First-principles data

Q: What does DFT-r2SCAN give for amorphous Ge-Te-Se (32 at.% Te and 29 at.% Se, balance Ge) (remark: a learned potential made the glass)?
A: The zero-frequency dielectric constant is 16.343.